First-principles data

Crystal, Space group, Method, Remark, Bulk over shear modulus, Longitudinal sound speed [km/s], Transverse sound speed [km/s], Mean sound speed [km/s], Debye temperature [K], Minimum lattice thermal conductivity [W/(m K)]
ScInS2, R3m, r2SCAN, -, 1.76, 4.36, 2.48, 2.76, 290, 0.65
Ga2CrMoO6, "C2/c, #15", r2SCAN+U, -, 2.68, 6.93, 3.46, 3.88, 515, 1.5
Y2IrPt3Ga4, "P-4m2, #115", r2SCAN, "metallic, and in good metals electrons carry most of the heat", 4.67, 4.09, 1.67, 1.89, 214, 0.60
C32H22Cd2N6O14, "P-1, #2", r2SCAN+rVV10, -, 2.29, 3.65, 1.91, 2.14, 290, 0.86
Hf3TiRu2, P4/mmm, r2SCAN, "metallic, and in good metals electrons carry most of the heat", 1.92, 4.66, 2.59, 2.88, 328, 0.80
Sr2RhIrAl4, "Amm2, #38", r2SCAN, "metallic, and in good metals electrons carry most of the heat", 1.66, 4.56, 2.64, 2.93, 310, 0.69
EuMnOSe, "Cmc21, #36", r2SCAN, -, 2.20, 4.07, 2.16, 2.42, 261, 0.62
ScOBr, Pmmn, r2SCAN+rVV10, -, 1.53, 4.36, 2.58, 2.85, 312, 0.71
NaCrGe2O6, C2/c, r2SCAN+U, -, 1.79, 6.16, 3.49, 3.88, 512, 1.4
LaRhPtAl2, P4/nmm, r2SCAN, "metallic, and in good metals electrons carry most of the heat", 3.27, 4.54, 2.11, 2.38, 265, 0.68
PdV2Se2S4, "C2/m, #12", r2SCAN+rVV10, "metallic, and in good metals electrons carry most of the heat", 1.85, 3.97, 2.22, 2.47, 279, 0.67
NaCrSi2O6, C2/c, r2SCAN+U, -, 1.66, 8.18, 4.73, 5.25, 713, 2.0
LaMnPt2, R-3m, r2SCAN, "metallic, and in good metals electrons carry most of the heat", 2.61, 3.71, 1.87, 2.09, 225, 0.54
Cu2O(SeO4), "C2/m, #12", r2SCAN, -, 4.43, 4.62, 1.93, 2.18, 279, 0.87
Ca2LaZn2Ga2, R-3m, r2SCAN, "metallic, and in good metals electrons carry most of the heat", 1.19, 3.82, 2.40, 2.65, 265, 0.54
Sr3GeSe4, "Pmm2, #25", r2SCAN+rVV10, -, 1.73, 4.16, 2.38, 2.65, 256, 0.53
Bi3CoO7, "Ama2, #40", r2SCAN+U, -, 2.18, 4.68, 2.50, 2.79, 352, 0.96
ScNiRuAl, "Pmmm, #47", r2SCAN, "metallic, and in good metals electrons carry most of the heat", 1.91, 6.40, 3.56, 3.96, 488, 1.3
ordered Hf0.5Zr0.5O2, "I41md, #109", r2SCAN, -, 2.13, 7.02, 3.77, 4.21, 537, 1.5
MnCoSn4, "I4/m, #87", r2SCAN, "metallic, and in good metals electrons carry most of the heat", 1.83, 3.99, 2.24, 2.50, 273, 0.64
La2P3N7, "C2/c, #15", r2SCAN, -, 1.81, 7.47, 4.21, 4.69, 603, 1.7
BaIr2GaSn, P4/nmm, r2SCAN, "metallic, and in good metals electrons carry most of the heat", 2.80, 3.83, 1.88, 2.11, 225, 0.54
AuGa, "Pnma, #62", r2SCAN, "metallic, and in good metals electrons carry most of the heat", 3.64, 3.32, 1.49, 1.68, 191, 0.51
NbRhSn, "F-43m, #216", r2SCAN, -, 2.41, 5.45, 2.82, 3.15, 349, 0.85
C12H8Cl2MnN4, P21/c, r2SCAN+rVV10, -, 3.22, 3.62, 1.70, 1.91, 252, 0.77
Y4Rh3Ag, "P4/mmm, #123", r2SCAN, "metallic, and in good metals electrons carry most of the heat", 3.00, 4.33, 2.08, 2.34, 253, 0.62
La3MgC4, "C2/m, #12", r2SCAN, "metallic, and in good metals electrons carry most of the heat", 1.78, 4.83, 2.74, 3.04, 346, 0.84
TlSnPS4, "Pna21, #33", r2SCAN+rVV10, -, 1.97, 2.94, 1.62, 1.80, 184, 0.41
V5RhGa2, "P-4m2, #115", r2SCAN, "metallic, and in good metals electrons carry most of the heat", 1.95, 6.59, 3.64, 4.05, 509, 1.4
Ga4GeS7, "Pc, #7", r2SCAN, -, 1.71, 4.44, 2.55, 2.83, 295, 0.65
Zr2Ru6B, "Fm-3m, #225", r2SCAN, "metallic, and in good metals electrons carry most of the heat", 2.37, 6.16, 3.20, 3.58, 439, 1.2
BaY2Pt9, "R-3m, #166", r2SCAN, "metallic, and in good metals electrons carry most of the heat", 2.92, 4.05, 1.97, 2.21, 247, 0.63